{"compound": "cubic sodium tungstate", "method": "GW (G0W0 from r2SCAN)", "calculated E_gap [eV]": 7.87}
{"compound": "Fe7Pt3Ni2", "space_group": "P2/m", "system": "neutral nickel-site vacancy, 24-atom cell, from the pure elements", "method": "r2SCAN", "formation enthalpy [eV]": 1.88}
{"compound": "Al3NPAs", "space_group": "P3m1", "system": "+2% uniaxial strain along [1-100]", "method": "PBEsol", "lowest zone-centre optic mode frequency (negative when imaginary) [cm-1]": 47.24}
{"compound": "SrV2O5", "space_group": "Pmmn", "method": "r2SCAN+U", "energy separation to the next valence band of the same spin [eV]": 0.00}
{"compound": "Cd3ZnSe2Te2", "space_group": "P3m1", "method": "PBEsol", "lowest zone-centre optic mode frequency (negative when imaginary) [cm-1]": 26.59, "Tr(κL)/3 at 300 K [W/(m·K)]": 4.684, "phonon thermal conductivity perpendicular to the c-axis at 300 K [W/(m·K)]": 4.863, "lattice thermal conductivity in the c direction at 300 K [W/(m·K)]": 4.326, "average lattice thermal conductivity of the isotopically pure crystal at 300 K [W/(m·K)]": 4.769}
{"compound": "Ba3MnTa2O9", "space_group": "P-3m1", "system": "at 600 K", "method": "r2SCAN+U", "median mean free path of heat-carrying phonons [nm]": 7.1, "median group velocity vg of the heat carriers [km s⁻¹]": 2.6, "median lifetime of heat-carrying phonons [ps]": 3.0}
{"compound": "post-perovskite magnesium metagermanate", "system": "oxygen interstitial, in the growth that favours it most", "method": "r2SCAN with HSE06 band edges", "E_form (EF at midgap) [eV]": 3.32}
{"compound": "Mo3Cr5", "space_group": "P4/mmm", "method": "HSE06", "lowest zone-centre optic mode frequency (negative when imaginary) [cm-1]": 55.41}
{"compound": "CsInSnBr6", "space_group": "P312", "method": "r2SCAN+rVV10", "unsigned quadrupole coupling constant (QCC) of In [MHz]": 11.4, "max. NQR freq. (In) [MHz]": 1.91, "Vzz at the Sn nucleus [×10²¹ V/m²]": 1.33, "EFG asymmetry parameter η at the Sn site": 0.00, "Vzz at the Br nucleus [×10²¹ V/m²]": 20.9, "EFG asymmetry parameter η at the Br site": 0.89}
{"compound": "Ta4WV", "space_group": "P4/mmm", "method": "PET-MAD-S 1.6 (machine-learned potential)", "formation energy [eV/atom]": -0.04}
{"compound": "barium zincate", "space_group": "P3121", "system": "oxygen interstitial", "method": "r2SCAN with HSE06 band edges", "emission linewidth at 300 K for electron capture by the -1 charge state [eV]": 0.50}
{"compound": "Ba2ZnGa4Al3", "space_group": "P-4m2", "method": "r2SCAN", "450 nm reflectance [%]": 59, "550 nm reflectance [%]": 58, "633 nm reflectance [%]": 55, "650 nm reflectance [%]": 55}
{"compound": "wurtzite InP", "space_group": "P63mc", "system": "-0.75% uniaxial strain along [1-100]", "method": "PET-MAD-S 1.6 (machine-learned potential)", "lowest zone-centre optic mode frequency (negative when imaginary) [cm-1]": 53.80, "Tr(κL)/3 at 300 K [W/(m·K)]": 64.83, "phonon thermal conductivity perpendicular to the c-axis at 300 K [W/(m·K)]": 65.42, "lattice thermal conductivity in the c direction at 300 K [W/(m·K)]": 63.66, "average lattice thermal conductivity of the isotopically pure crystal at 300 K [W/(m·K)]": 65.32, "experimental value": "unstrained InP (cubic, F-43m): thermal conductivity = 70 W/(m K); unstrained InP (zincblende, F-43m): thermal conductivity = 70 W/(m K) (298 K)"}
{"compound": "CaC2", "space_group": "I4/mmm", "system": "(310) surface, ending in CaC2 over CaC2, from the bulk band edges", "method": "r2SCAN", "E_vac − E_CBM [eV]": 3.70}
{"compound": "L10 VIr", "system": "+1% biaxial strain in the (100) plane", "method": "HSE06", "lowest zone-centre optic mode frequency (negative when imaginary) [cm-1]": 167.8}
{"compound": "La2Mg4RuCu", "space_group": "Amm2", "method": "r2SCAN", "Vzz at the Ru nucleus [×10²¹ V/m²]": 13.0, "EFG asymmetry parameter η at the Ru site": 0.66, "unsigned quadrupole coupling constant (QCC) of Ru [MHz]": 144, "max. NQR freq. (Ru) [MHz]": 40.3, "Vzz at the Cu nucleus [×10²¹ V/m²]": 5.41, "EFG asymmetry parameter η at the Cu site": 0.02}
{"compound": "CaZnO2", "space_group": "Pna21", "method": "r2SCAN", "density-of-states mass of conduction electrons [mₑ]": 0.38, "Nc at 300 K [cm⁻³]": 5.9e+18, "splitting between the lowest and second-lowest conduction bands [eV]": 2.67, "valence-band hole effective mass [mₑ]": 5.7, "hole DOS effective mass [mₑ]": 5.8, "hole effective density of states (Nv) at 300 K [cm⁻³]": 3.5e+20}
{"compound": "GeOSe", "space_group": "P21/c", "method": "r2SCAN+rVV10", "elastic stiffness constant C46 [GPa]": 0.1}
{"compound": "Co2PtNi", "space_group": "I4/mmm", "system": "-1% biaxial strain in the (100) plane", "method": "PET-OMat-S (machine-learned potential)", "lowest zone-centre optic mode frequency (negative when imaginary) [cm-1]": 155.4}
{"compound": "Mn2CSb", "space_group": "P63/mmc", "method": "OFR2", "formation energy [eV/atom]": 0.04}
{"compound": "ZrPt5", "space_group": "Cmmm", "method": "r2SCAN", "remark": "metallic, and in good metals electrons carry most of the heat", "B/G ratio": 2.85, "longitudinal speed of sound [km s⁻¹]": 4.39, "transverse wave speed cT [km s⁻¹]": 2.14, "average sound velocity [km s⁻¹]": 2.41, "θ_Debye [K]": 285, "κL,min [W/(m·K)]": 0.76}
{"compound": "C16 Zr2Ni", "space_group": "I4/mcm", "system": "(110) surface, ending in half a plane of Zr over Zr", "method": "r2SCAN", "tensile surface stress τ averaged over in-plane directions [N/m]": 1.2}
{"compound": "MnFeSn4", "space_group": "I4/mcm", "method": "r2SCAN", "Vzz at the Mn nucleus [×10²¹ V/m²]": -4.53, "EFG asymmetry parameter η at the Mn site": 0.22, "unsigned quadrupole coupling constant (QCC) of Mn [MHz]": 36.2, "max. NQR freq. (Mn) [MHz]": 10.7, "Vzz at the Fe nucleus [×10²¹ V/m²]": -1.74, "EFG asymmetry parameter η at the Fe site": 0.90}
{"compound": "MgAl8", "space_group": "I4/mmm", "method": "r2SCAN", "remark": "without LO-TO splitting", "highest Γ-point phonon frequency [cm-1]": 309}